First-principles data

r²SCAN+U run on Bi2MnTiO6 (space group Pm, no. 6) (remark: has imaginary modes; without LO-TO splitting) finished: top optical phonon = 726 cm-1